## Ti2Ag3 in Cmcm
PET-OMat-S (machine-learned potential) results
unit cell volume (Z = 4): 345.2 Å³

## MnIr2Ga in P4/mmm
PBEsol results
unit cell volume (4 atoms): 54.27 Å³

## Li2ZnCdIn2Se6 in P1
PBEsol+D3(BJ) results
volume of the unit cell: 295.4 Å³
number of formula units Z: 1

## NbTaMo2 in Fm-3m
r2SCAN results
cell volume: 266.5 Å³
number of formula units Z: 4
volume per atom: 16.65 Å³

## HfWO4 in Pc
PET-OMAD-S (machine-learned potential) results
cell volume V: 129.3 Å³
number of formula units Z: 2

## Y2Pt5Au in Pbam
r2SCAN results
unit-cell volume (16 atoms): 280.0 Å³

## CdIn2Se4 in R-3m
HSE06+D3 results
cell volume V (hexagonal axes, Z = 3): 567.2 Å³

## Ni2HfO5 in P21/c
r2SCAN+U results
volume of the conventional unit cell (Z = 8): 685.4 Å³
volume per atom: 10.71 Å³

## HfSnSe2Te2 in P-3m1
rev-vdW-DF2 results
unit-cell volume (6 atoms): 173.8 Å³

## α-nickel molybdate
r2SCAN+rVV10 results
conventional cell volume: 577.0 Å³
number of atoms in the cell: 48

## HfTiMo2 in Fm-3m
r2SCAN results
volume of the unit cell: 270.2 Å³
number of formula units Z: 4

## Co2Pt4AuCu in P4mm
r2SCAN results
volume of the conventional unit cell: 113.1 Å³
number of atoms in the cell: 8

## Ba3CrNiO6 in R-3c
PBE+U results
unit-cell volume (hexagonal axes): 1005 Å³
number of atoms in the cell: 66

## Li5NCl2 in Immm
PET-OMAD-S (machine-learned potential) results
cell volume V (16 atoms): 240.7 Å³

## Zr2WMoS8 in P3m1
PBE+D3(BJ) results
unit cell volume: 232.2 Å³
number of atoms in the cell: 12
volume per atom: 19.35 Å³

## beta-dimolybdenum nitride
optB88-vdW results
unit cell volume: 145.7 Å³
number of formula units Z: 4
volume per atom: 12.14 Å³

## MgCu2-type NdPt2
PBEsol results
remark: doubtful: the cell may not be fully relaxed
cell volume (24 atoms): 446.3 Å³
volume per atom: 18.59 Å³

## Ba2OBr2 in Cmmm
RPBE results
conventional cell volume: 330.3 Å³
number of atoms in the cell: 10

## CrPd9Au2 in P4/mmm
r2SCAN results
unit cell volume: 183.8 Å³
number of formula units Z: 1
volume per atom: 15.31 Å³

## RbMg4ScAs4 in P2/m
PET-OMat-S (machine-learned potential) results
volume of the conventional unit cell (10 atoms): 242.6 Å³
volume per atom: 24.26 Å³

## LiMnIrSb in F-43m
r2SCAN results
unit cell volume: 246.2 Å³
number of formula units Z: 4
volume per atom: 15.39 Å³

## Hg4Te3S in P-4m2
r2SCAN+rVV10 results
unit cell volume: 258.3 Å³
number of formula units Z: 1
volume per atom: 32.29 Å³

## PdAu5Cu4 in Cmmm
HSEsol results
unit cell volume: 290.7 Å³
number of atoms in the cell: 20

## vacancy-ordered double perovskite Rb2SeBr6
HSE06 results
conventional cell volume: 1247 Å³
number of atoms in the cell: 36